PBEsol, with HSE06's band energies run on BAs in P4_2/mnm, carriers: holes finished: full-matrix-element hole mobility along the axis where it is largest = 5300 cm²/(V s), μh ⊥ c (tetragonal, trigonal or hexagonal) = 5300 cm²/(V s), μp ∥ c (uniaxial crystal) = 2200 cm²/(V s), p-type weighted mobility μp(md*/m0)^(3/2) = 930 cm²/(V s), hole momentum relaxation time = 940 fs, thermopower magnitude at a hole density of 10¹⁸ cm⁻³ from the same model = 290 uV/K
PBEsol, with HSE06's band energies run on AlLiSi3C4 in Pmn2_1, carriers: holes finished: full-matrix-element hole mobility along the axis where it is largest = 560 cm²/(V s), p-type weighted mobility μp(md*/m0)^(3/2) = 300 cm²/(V s), hole momentum relaxation time = 89 fs, thermopower magnitude at a hole density of 10¹⁸ cm⁻³ from the same model = 440 uV/K, acoustic-phonon contribution to the hole resistivity, to the nearest 5% = 35 %, hole density-of-states effective mass (HSE06 bands) = 1.11 m₀